Computed values

* amorphous Ti71Bi29 oxide: r2SCAN+rVV10 (remark: a learned potential made the glass) 300 K min. thermal conductivity (Cahill-Pohl) 0.90 W/(m K), high-temperature limit of the Cahill-Pohl minimum thermal conductivity 1.0 W/(m K), longitudinal sound velocity v_l 4.77 km s⁻¹, transverse sound speed c_T 2.52 km s⁻¹
* CHf2N [R-3m]: DFT-r2SCAN theoretical density 13.19 g cm⁻³, formation energy ΔE_cp relative to the most competing phases 9 meV per atom, cohesive energy 7.84 eV atom⁻¹, DOS at the Fermi level 0.22 per eV per atom
* Pt3Sc2Si2 [Pbam]: HSE06 + SOC intrinsic thermopower at 300 K with a scattering rate proportional to the density of states 13 μV K⁻¹, intrinsic thermopower at 600 K with a scattering rate proportional to the density of states 22 μV K⁻¹, intrinsic thermopower at 900 K with a scattering rate proportional to the density of states 24 μV K⁻¹
* ScIrAl5 [P4/mmm]: DFT-r2SCAN Bader volume averaged over Sc sites 11.6 Å3, Bader volume averaged over Ir sites 40.8 Å3, Bader volume averaged over Al sites 13.3 Å3